CaMgCoGa<sub>2</sub> (space group P4/mmm, #123); TASK (remark: another spin order may be lower); net magnetic moment: 1.11 μB per formula unit
Co3Pd (space group P-6m2); DFT-r2SCAN; total spin moment: 5.87 μB/formula unit
V2Pd2AgAu (space group C2); DFT-PBEsol (remark: doubtful); total magnetic moment: 0.07 μB per formula unit
Fe<sub>2</sub>SeS (space group P-6m2, #187); DFT-r2SCAN; total magnetic moment per formula unit: 0.00 μB
NiVAs<sub>2</sub> (space group Pmn2<sub>1</sub>, #31); DFT (LDA); net magnetic moment: 0.01 μB per formula unit
CoGaTaS<sub>5</sub> (space group P2<sub>1</sub>/m, #11); r2SCAN+rVV10; magnetic moment: 0.00 μB per formula unit
VGeO<sub>4</sub> (space group Cmmm, #65); DFT-PBEsol (remark: other calculations of this phase find no net moment); total magnetic moment: 0.98 μB per formula unit
TlCeBr<sub>6</sub> (space group R-3, #148); r2SCAN+rVV10; magnetic moment: 0.94 μB per formula unit
Sr<sub>2</sub>MnTeO<sub>6</sub> (space group C2/m, #12); DFT-PBEsol (remark: other calculations of this phase find no net moment); net moment: 5.0 μB/formula unit
ScCo<sub>3</sub>C (space group Pm-3m, #221); DFT-r2SCAN; total spin moment per formula unit: 3.2 μB
CoCu<sub>5</sub> (space group P4/mmm, #123); RPBE (remark: another spin order may be lower); net magnetic moment: 1.74 μB/formula unit
Ag<sub>4</sub>SbSe<sub>4</sub>Br (space group I-4, #82); r2SCAN+rVV10; magnetic moment: 0.00 μB per formula unit
Ba<sub>4</sub>MnO<sub>5</sub> (space group I4/m, #87); PBE+U; magnetic moment: 0.00 μB/formula unit
cubic antiperovskite Ni<sub>3</sub>ZnN; DFT-r2SCAN; magnetic moment: 0.00 μB per formula unit
Ni<sub>2</sub>FeS<sub>4</sub> (space group Fd-3m, #227); DFT-r2SCAN; magnetic moment per formula unit: 1.79 μB
VSn2 (space group P6422); HSEsol (remark: another spin order may be lower); magnetic moment: 1.00 μB/formula unit
Sn<sub>16</sub>O<sub>31</sub> (space group Fmm2, #42); DFT-r2SCAN; magnetic moment: 0.00 μB per formula unit
Fe<sub>5</sub>V<sub>3</sub>O<sub>12</sub> (space group C2, #5); r2SCAN+U; magnetic moment: 1.0 μB per formula unit
LiBa<sub>3</sub>VO<sub>6</sub> (space group R-3c, #167); PBE+U; total spin moment: 0.00 μB/formula unit
tetragonal lanthanum oxyfluoride; DFT-HSE06; total magnetization per formula unit: 0.00 μ_B
PbBrCl (lead bromochloride) (space group Pnma, #62); r2SCAN+rVV10; total spin moment per formula unit: 0.00 μB
SbBrF2 (space group P21); r2SCAN+D4; total spin moment: 0.00 μB/formula unit
Co3Ni2Cu (space group P4mm); DFT-r2SCAN (remark: another spin order may be lower); magnetic moment: 6.84 μB/formula unit
LaLuTe3 (space group Pnma); r2SCAN+rVV10; total magnetic moment: 0.00 μB per formula unit